Simulation summary

CaZnAsI (#166) by rev-vdW-DF2 → cell volume (hexagonal axes, Z = 6) 658.0 Å³